formula	symmetry	theory	result
Zn(NO3)2	R-3, no. 148	r2SCAN meta-GGA	square root of the c-axis mean-square displacement (MSD) of Zn at 298 K 0.110 Å; r.m.s. amplitude of thermal vibration of Zn transverse to the c-axis at T = 298 K 0.112 Å; square root of the c-axis mean-square displacement (MSD) of N at 298 K 0.102 Å; r.m.s. amplitude of thermal vibration of N transverse to the c-axis at T = 298 K 0.105 Å; square root of the c-axis mean-square displacement (MSD) of O at 298 K 0.132 Å; r.m.s. amplitude of thermal vibration of O transverse to the c-axis at T = 298 K 0.125 Å
YSc2N3	Immm	r2SCAN meta-GGA	N a-axis RMS displacement at 298 K 0.068 Å; u_rms(N) along b at 298 K 0.069 Å; square root of the c-axis mean-square displacement (MSD) of N at 298 K 0.067 Å
SnNb2O6	R3m	r2SCAN meta-GGA	square root of the c-axis mean-square displacement (MSD) of Sn at 298 K 0.078 Å; r.m.s. amplitude of thermal vibration of Sn transverse to the c-axis at T = 298 K 0.145 Å; square root of the c-axis mean-square displacement (MSD) of Nb at 298 K 0.067 Å; r.m.s. amplitude of thermal vibration of Nb transverse to the c-axis at T = 298 K 0.074 Å; square root of the c-axis mean-square displacement (MSD) of O at 298 K 0.093 Å; r.m.s. amplitude of thermal vibration of O transverse to the c-axis at T = 298 K 0.096 Å
Zn(OH)F	Pnma, no. 62	r2SCAN meta-GGA	Zn a-axis RMS displacement at 298 K 0.085 Å; u_rms(Zn) along b at 298 K 0.083 Å; square root of the c-axis mean-square displacement (MSD) of Zn at 298 K 0.105 Å; O a-axis RMS displacement at 298 K 0.094 Å; u_rms(O) along b at 298 K 0.092 Å; square root of the c-axis mean-square displacement (MSD) of O at 298 K 0.094 Å
MgCdSe2	P-4m2, no. 115	r²SCAN+rVV10	square root of the c-axis mean-square displacement (MSD) of Mg at 298 K 0.134 Å; r.m.s. amplitude of thermal vibration of Mg transverse to the c-axis at T = 298 K 0.132 Å; square root of the c-axis mean-square displacement (MSD) of Cd at 298 K 0.144 Å; r.m.s. amplitude of thermal vibration of Cd transverse to the c-axis at T = 298 K 0.141 Å; square root of the c-axis mean-square displacement (MSD) of Se at 298 K 0.126 Å; r.m.s. amplitude of thermal vibration of Se transverse to the c-axis at T = 298 K 0.124 Å
LaCuO3	Ama2	r2SCAN meta-GGA	La a-axis RMS displacement at 298 K 0.066 Å; u_rms(La) along b at 298 K 0.070 Å; square root of the c-axis mean-square displacement (MSD) of La at 298 K 0.069 Å; Cu a-axis RMS displacement at 298 K 0.060 Å; u_rms(Cu) along b at 298 K 0.065 Å; square root of the c-axis mean-square displacement (MSD) of Cu at 298 K 0.079 Å
Ca2CoZrO6	P21/c	r²SCAN+U	Zr a-axis RMS displacement at 298 K 0.058 Å; u_rms(Zr) along b at 298 K 0.057 Å; square root of the c-axis mean-square displacement (MSD) of Zr at 298 K 0.058 Å; O a-axis RMS displacement at 298 K 0.078 Å; u_rms(O) along b at 298 K 0.079 Å; square root of the c-axis mean-square displacement (MSD) of O at 298 K 0.079 Å
SrCdOS	P63mc, no. 186	r2SCAN meta-GGA	square root of the c-axis mean-square displacement (MSD) of S at 298 K 0.117 Å; r.m.s. amplitude of thermal vibration of S transverse to the c-axis at T = 298 K 0.099 Å
Ba3Mg2Cu2P4	P-3m1	r2SCAN meta-GGA	square root of the c-axis mean-square displacement (MSD) of Ba at 298 K 0.095 Å; r.m.s. amplitude of thermal vibration of Ba transverse to the c-axis at T = 298 K 0.094 Å; square root of the c-axis mean-square displacement (MSD) of Mg at 298 K 0.090 Å; r.m.s. amplitude of thermal vibration of Mg transverse to the c-axis at T = 298 K 0.094 Å; square root of the c-axis mean-square displacement (MSD) of Cu at 298 K 0.095 Å; r.m.s. amplitude of thermal vibration of Cu transverse to the c-axis at T = 298 K 0.112 Å
EuB2O4	Pbcn, no. 60	r2SCAN meta-GGA	O a-axis RMS displacement at 298 K 0.083 Å; u_rms(O) along b at 298 K 0.081 Å; square root of the c-axis mean-square displacement (MSD) of O at 298 K 0.155 Å
MoAl4	Cm, no. 8	r2SCAN meta-GGA	Mo a-axis RMS displacement at 298 K 0.054 Å; u_rms(Mo) along b at 298 K 0.057 Å; square root of the c-axis mean-square displacement (MSD) of Mo at 298 K 0.056 Å; Al a-axis RMS displacement at 298 K 0.084 Å; u_rms(Al) along b at 298 K 0.083 Å; square root of the c-axis mean-square displacement (MSD) of Al at 298 K 0.088 Å
Ba3NiSn2O9	P-3m1	r²SCAN+U	square root of the c-axis mean-square displacement (MSD) of Ba at 298 K 0.073 Å; r.m.s. amplitude of thermal vibration of Ba transverse to the c-axis at T = 298 K 0.073 Å; square root of the c-axis mean-square displacement (MSD) of Ni at 298 K 0.058 Å; r.m.s. amplitude of thermal vibration of Ni transverse to the c-axis at T = 298 K 0.057 Å; square root of the c-axis mean-square displacement (MSD) of Sn at 298 K 0.055 Å; r.m.s. amplitude of thermal vibration of Sn transverse to the c-axis at T = 298 K 0.055 Å